DFT results

1. C11H6Li2N6O (Ima2): r2SCAN+rVV10 energy above the convex hull 317 meV/atom, cohesion energy 5.21 eV/atom, mass density 1.27 g/cm3
2. ZnBeSe2 (Pmc21): r2SCAN energy above the convex hull 23 meV/atom, cohesion energy 3.45 eV/atom, mass density 4.86 g/cm3
3. PtTiF6 (C2/m): r2SCAN+rVV10 energy above the convex hull 94 meV/atom, cohesion energy 4.69 eV/atom, mass density 5.55 g/cm3, formation energy with SOC -2.648 eV/atom
4. C11H15NO7S2V (P-1, #2): r2SCAN+rVV10 energy above the convex hull 201 meV/atom, cohesion energy 4.73 eV/atom, mass density 1.76 g/cm3